Computed values

crystal  symmetry  theory  result
Mg7Rh2Sn2  Immm  r2SCAN meta-GGA  electric field gradient Vzz at Rh 1.44 ×10²¹ V/m²; (Vxx − Vyy)/Vzz at the Rh site 0.51; electric field gradient Vzz at Sn 7.48 ×10²¹ V/m²; (Vxx − Vyy)/Vzz at the Sn site 0.43
Cs2NaCrCl6  Fm-3m  r2SCAN+U+rVV10  electric field gradient Vzz at Cs 0.00 ×10²¹ V/m²; electric field gradient Vzz at Na 0.00 ×10²¹ V/m²; electric field gradient Vzz at Cr 0.00 ×10²¹ V/m²; electric field gradient Vzz at Cl 12.6 ×10²¹ V/m²; (Vxx − Vyy)/Vzz at the Cl site 0.00; magnitude of e²qQ/h at the Cl site 24.8 MHz
Zr2Fe2Ga  P4/mbm  r2SCAN meta-GGA  electric field gradient Vzz at Ga 6.23 ×10²¹ V/m²; (Vxx − Vyy)/Vzz at the Ga site 0.00; magnitude of e²qQ/h at the Ga site 25.7 MHz; highest ν_NQR(Ga) 12.9 MHz
PdPt6Cu5  P2/m  r2SCAN meta-GGA  electric field gradient Vzz at Pd 0.97 ×10²¹ V/m²; magnitude of e²qQ/h at the Pd site 15.5 MHz; highest ν_NQR(Pd) 4.20 MHz
CsHIBr  Pm  r2SCAN+rVV10  electric field gradient Vzz at Br 36.7 ×10²¹ V/m²; (Vxx − Vyy)/Vzz at the Br site 0.08; magnitude of e²qQ/h at the Br site 274 MHz; highest ν_NQR(Br) 137 MHz
MgTe  P6_3/m  r2SCAN+rVV10  electric field gradient Vzz at Mg 0.41 ×10²¹ V/m²; (Vxx − Vyy)/Vzz at the Mg site 0.84; magnitude of e²qQ/h at the Mg site 1.97 MHz; highest ν_NQR(Mg) 0.534 MHz; electric field gradient Vzz at Te -6.62 ×10²¹ V/m²; (Vxx − Vyy)/Vzz at the Te site 0.65
FeTe3O7Cl  P2_1/c  r2SCAN+U+rVV10  electric field gradient Vzz at Fe -3.21 ×10²¹ V/m²; (Vxx − Vyy)/Vzz at the Fe site 0.67; electric field gradient Vzz at Cl 2.11 ×10²¹ V/m²; (Vxx − Vyy)/Vzz at the Cl site 0.86; magnitude of e²qQ/h at the Cl site 4.17 MHz; highest ν_NQR(Cl) 2.33 MHz
Ti2Pd5Cu  I4/mmm  r2SCAN meta-GGA  electric field gradient Vzz at Ti -1.32 ×10²¹ V/m²; (Vxx − Vyy)/Vzz at the Ti site 0.80; magnitude of e²qQ/h at the Ti site 7.88 MHz; highest ν_NQR(Ti) 1.57 MHz; electric field gradient Vzz at Cu -3.59 ×10²¹ V/m²; (Vxx − Vyy)/Vzz at the Cu site 0.00
MoMn4Ru  F-43m  r2SCAN meta-GGA  electric field gradient Vzz at Mo -3.24 ×10²¹ V/m²; (Vxx − Vyy)/Vzz at the Mo site 0.08; magnitude of e²qQ/h at the Mo site 1.73 MHz; highest ν_NQR(Mo) 0.517 MHz; electric field gradient Vzz at Mn 0.95 ×10²¹ V/m²; (Vxx − Vyy)/Vzz at the Mn site 0.94
C8H12CuN18O6  P-1  r2SCAN+rVV10  electric field gradient Vzz at Cu -13.2 ×10²¹ V/m²; (Vxx − Vyy)/Vzz at the Cu site 0.14; magnitude of e²qQ/h at the Cu site 70.4 MHz; highest ν_NQR(Cu) 35.3 MHz
BaAg2GeF8  P2/m  r2SCAN meta-GGA  electric field gradient Vzz at Ag 11.5 ×10²¹ V/m²; (Vxx − Vyy)/Vzz at the Ag site 0.23; electric field gradient Vzz at Ba -16.5 ×10²¹ V/m²; (Vxx − Vyy)/Vzz at the Ba site 0.77; magnitude of e²qQ/h at the Ba site 94.0 MHz; highest ν_NQR(Ba) 51.4 MHz
ScRuRhGa  Pmmm  r2SCAN meta-GGA  electric field gradient Vzz at Sc -1.06 ×10²¹ V/m²; (Vxx − Vyy)/Vzz at the Sc site 0.24; magnitude of e²qQ/h at the Sc site 5.64 MHz; highest ν_NQR(Sc) 1.20 MHz; electric field gradient Vzz at Ru 3.27 ×10²¹ V/m²; (Vxx − Vyy)/Vzz at the Ru site 0.73
Y4N2S3  Pnnm  r2SCAN meta-GGA  electric field gradient Vzz at N 1.16 ×10²¹ V/m²; (Vxx − Vyy)/Vzz at the N site 0.38; magnitude of e²qQ/h at the N site 0.573 MHz; highest ν_NQR(N) 0.485 MHz
Mn2Ga2Sn  C2/m  r2SCAN meta-GGA  electric field gradient Vzz at Mn 2.09 ×10²¹ V/m²; (Vxx − Vyy)/Vzz at the Mn site 0.72; magnitude of e²qQ/h at the Mn site 16.6 MHz; highest ν_NQR(Mn) 4.62 MHz; electric field gradient Vzz at Ga -9.90 ×10²¹ V/m²; (Vxx − Vyy)/Vzz at the Ga site 0.14
Ta2Se9  C2/c  r2SCAN+rVV10  electric field gradient Vzz at Ta -17.4 ×10²¹ V/m²; (Vxx − Vyy)/Vzz at the Ta site 0.41; magnitude of e²qQ/h at the Ta site 1334 MHz; highest ν_NQR(Ta) 281 MHz
KEu2MoO6  C2/m  r2SCAN meta-GGA  electric field gradient Vzz at K 1.84 ×10²¹ V/m²; (Vxx − Vyy)/Vzz at the K site 0.54; magnitude of e²qQ/h at the K site 2.68 MHz; highest ν_NQR(K) 1.40 MHz; electric field gradient Vzz at Mo 13.6 ×10²¹ V/m²; (Vxx − Vyy)/Vzz at the Mo site 0.06